* cubic CrSn (P213), at the lattice parameters of CrGe: v2-sregTM electronic DOS in a window of about ±0.2 eV centered on the Fermi energy 0.727 states/eV per atom, spin polarization near E_F 35.01 %, maximum spin magnetic moment on a single atom 0.989 μB
* monoclinic Sr2Zn2As3 (C2/m), Sn_As defect, Wyckoff position 4i (0.43, 0, 0.38), at the chemical potential limit that most favours the defect: r²SCAN with HSE06 band edges ΔH_f (E_F = E_VBM + E_g/2) 1.41 eV
* monoclinic K2InBiO (P21/m): r²SCAN+rVV10 effective mass of electrons 0.17 m_0
* Sr2Ca6IrPd (Fm-3m): DFT (r2SCAN) magnetisation μ_0M 0.041 T